Simulation summary

Compound & Symmetry & Method & Remark & Result \\
\hline
Sr2H2O2ClBr & P3m1, trigonal & HSE06 & - & cell volume 156.5 Å³; number of atoms in the cell 8 \\
CaLaIrIn & Amm2, orthorhombic & PET-MAD-S 1.6 (machine-learned potential) & - & cell volume V (Z = 2) 215.4 Å³ \\
Sr2NiZnN & P4/mmm, tetragonal & PET-OMat-S (machine-learned potential) & - & cell volume 106.8 Å³; number of atoms in the cell 5 \\
MnRhZnSn & I-4m2, tetragonal & r2SCAN & - & conventional cell volume 127.2 Å³; number of formula units Z 2 \\
LuCuGe & P63mc & r2SCAN & - & volume of the unit cell (6 atoms) 105.8 Å³ \\
CdAlBSnO6 & R3, rhombohedral & PBEsol & - & volume of the conventional unit cell (hexagonal axes, 30 atoms) 339.9 Å³ \\
rutile (TiO2) & - & PBE & - & unit cell volume (Z = 2) 64.16 Å³; volume per atom 10.69 Å³ \\
Li3As & P6_3/mmc, hexagonal & r2SCAN & - & unit-cell volume (Z = 2) 129.1 Å³; volume per atom 16.14 Å³ \\
Fe5Co6Pt2Cu & P4mm, tetragonal & PBEsol & - & unit cell volume 161.8 Å³; number of formula units Z 1 \\
Cd3S2Te & I-4m2 & WC & - & cell volume V 334.1 Å³; number of formula units Z 2; volume per atom 27.84 Å³ \\
Rb3TlF6 & I4/mmm, tetragonal & r2SCAN & - & cell volume 452.6 Å³; number of formula units Z 2 \\
NbPd9Sb2 & P4/mmm, tetragonal & r2SCAN & - & cell volume V (12 atoms) 192.0 Å³ \\
Fe6Co4NiPd & C2/m & r2SCAN & doubtful: it relaxed to a cell whose proportions differ from the given one's by over 8% & unit cell volume 285.5 Å³; number of formula units Z 2 \\
LiGaTe2 & R-3m, rhombohedral & MS1 & - & conventional cell volume (hexagonal axes) 291.6 Å³; number of atoms in the cell 12 \\
LaAg2Au2In & Imm2, orthorhombic & HSE06 & - & unit cell volume 255.4 Å³; number of atoms in the cell 12 \\
WMoS3Se & P3m1 & GFN1-xTB (tight binding) & doubtful: it relaxed to a cell whose proportions differ from the given one's by over 8% & volume of the conventional unit cell 106.4 Å³; number of atoms in the cell 6 \\